{"formula": "tetragonal Ba2Au4Ge3As", "sg": "P-4m2", "xc": "DFT-r2SCAN", "shear modulus [GPa]": 27.8, "Young's modulus [GPa]": 74.3, "Poisson ratio": 0.34, "density [g/cm³]": 9.82, "hydrostatic bulk modulus [GPa]": 75.0, "universal anisotropy index": 0.39}
{"formula": "monoclinic Fe2Ni5Pd2", "sg": "C2/m", "xc": "DFT-r2SCAN", "shear modulus [GPa]": 81.4, "Young's modulus [GPa]": 215, "Poisson ratio": 0.32, "density [g/cm³]": 9.57, "hydrostatic bulk modulus [GPa]": 199, "universal anisotropy index": 0.96}
{"formula": "tetragonal Sm2Mo2O7", "sg": "I41/a", "xc": "r²SCAN+U", "shear modulus [GPa]": 89.1, "Young's modulus [GPa]": 232, "Poisson ratio": 0.30, "density [g/cm³]": 7.08, "hydrostatic bulk modulus [GPa]": 195, "universal anisotropy index": 0.00}
{"formula": "monoclinic Na5Ca2Al(PO4)4", "sg": "Cc", "xc": "DFT-r2SCAN", "shear modulus [GPa]": 33, "Young's modulus [GPa]": 82}
{"formula": "tetragonal ordered Zr0.5Ti0.5Zn", "sg": "P4/mmm", "xc": "DFT-r2SCAN", "shear modulus [GPa]": 57.4, "Young's modulus [GPa]": 148, "Poisson ratio": 0.29, "density [g/cm³]": 6.69, "hydrostatic bulk modulus [GPa]": 119, "universal anisotropy index": 1.9}
{"formula": "tetragonal SrPt2ZnIn", "sg": "I-4m2", "xc": "DFT-r2SCAN", "shear modulus [GPa]": 24.0, "Young's modulus [GPa]": 66.4, "Poisson ratio": 0.38, "density [g/cm³]": 10.2, "hydrostatic bulk modulus [GPa]": 90.8, "universal anisotropy index": 0.21}
{"formula": "C8H20NiO8", "sg": "P-1", "xc": "r²SCAN+rVV10", "shear modulus [GPa]": 15.1, "Young's modulus [GPa]": 38.0, "Poisson ratio": 0.26, "density [g/cm³]": 1.75, "hydrostatic bulk modulus [GPa]": 17.9, "universal anisotropy index": 7.5}
{"formula": "Li2O", "sg": "Pnma", "xc": "DFT-r2SCAN", "shear modulus [GPa]": 51, "Young's modulus [GPa]": 126, "experiment": "Li2O (Fm-3m): Young's modulus = 140 GPa (ceramic)"}
{"formula": "monoclinic CdP4", "sg": "P21/c", "xc": "DFT-r2SCAN", "shear modulus [GPa]": 32.4, "Young's modulus [GPa]": 83.2, "Poisson ratio": 0.28, "density [g/cm³]": 3.79, "hydrostatic bulk modulus [GPa]": 63.9, "universal anisotropy index": 0.57, "experiment": "density = 3.9 g/cm³ (monoclinic)"}
{"formula": "hexagonal Y3IrPt2Sn3", "sg": "P-62m", "xc": "DFT-r2SCAN", "shear modulus [GPa]": 53.3, "Young's modulus [GPa]": 140, "Poisson ratio": 0.31, "density [g/cm³]": 10.4, "hydrostatic bulk modulus [GPa]": 123, "universal anisotropy index": 0.57}
{"formula": "Ag2Ga2GeO6", "sg": "C2/m", "xc": "DFT-r2SCAN", "shear modulus [GPa]": 37.1, "Young's modulus [GPa]": 101, "Poisson ratio": 0.36, "density [g/cm³]": 6.26, "hydrostatic bulk modulus [GPa]": 121, "universal anisotropy index": 19}
{"formula": "monoclinic CoNi8Cu2", "sg": "C2/m", "xc": "DFT-r2SCAN", "shear modulus [GPa]": 92.9, "Young's modulus [GPa]": 242, "Poisson ratio": 0.31, "density [g/cm³]": 9.26, "hydrostatic bulk modulus [GPa]": 207, "universal anisotropy index": 1.1}
{"formula": "trigonal Pt3Bi4Te2", "sg": "P31m", "xc": "r²SCAN+D4", "shear modulus [GPa]": 19, "Young's modulus [GPa]": 51}
{"formula": "rhombohedral Ir3In4", "sg": "R-3m", "xc": "DFT-r2SCAN", "shear modulus [GPa]": 57.6, "Young's modulus [GPa]": 154, "Poisson ratio": 0.34, "density [g/cm³]": 13.2, "hydrostatic bulk modulus [GPa]": 159, "universal anisotropy index": 0.13}
{"formula": "rhombohedral Hf3WFe8", "sg": "R3m", "xc": "DFT-r2SCAN", "shear modulus [GPa]": 100, "Young's modulus [GPa]": 252, "Poisson ratio": 0.25, "density [g/cm³]": 11.5, "hydrostatic bulk modulus [GPa]": 171, "universal anisotropy index": 0.09}
{"formula": "monoclinic Cu11Au7Si2", "sg": "C2", "xc": "DFT-r2SCAN", "shear modulus [GPa]": 32, "Young's modulus [GPa]": 89}